First-principles data

Within DFT (r2SCAN), tetragonal IrFe8 (#139) is found to have a net magnetization of 2.39 T and a spin polarization at E_F of -53 %.

C4H8O8V (Aea2) was studied in r2SCAN+U+rVV10, where its net magnetization equals 0.059 T.

Within DFT (r2SCAN), orthorhombic MnBa2S3F2 (#62) is found to have a net magnetization of 0.19 T.

Within DFT (r2SCAN), orthorhombic Al6Fe6La (#71) is found to have a net magnetization of 0.79 T and a spin polarization at E_F of -11 %.

Within r2SCAN+U, monoclinic Y2CeNa3O6 (#12) is found to have a net magnetization of 0.067 T.

trigonal Mn2CoO6 (#162) was studied in r2SCAN+U+rVV10, where its net magnetization equals 0.88 T.